DFT results

YZrOs4 [P63mc, No. 186]; r²SCAN; volume of the unit cell: 207.5 Å³; number of formula units Z: 2; volume per atom: 17.29 Å³
CoB [Cmcm, No. 63]; LDA; unit cell volume (Z = 4): 59.20 Å³; volume per atom: 7.400 Å³
BaAl2ZrO6 [R-3, No. 148]; revTPSS; unit cell volume (hexagonal axes): 436.2 Å³; number of atoms in the cell: 30
PbHgSeTe [P63mc, No. 186]; PBEsol+D3(BJ); cell volume V: 266.4 Å³; number of atoms in the cell: 8
Sc8AlInN10 [P-1]; PBE; volume of the unit cell: 228.2 Å³; number of formula units Z: 1
VO2 [Pmn21, No. 31]; PBE+U; unit cell volume: 60.84 Å³; number of formula units Z: 2
LiPd [Fd-3m]; PBE; conventional cell volume (Z = 8): 235.5 Å³
Mg2Au3Ag3Hg [Cm]; MACE-MPA-0 (machine-learned potential); unit cell volume: 331.5 Å³; number of atoms in the cell: 18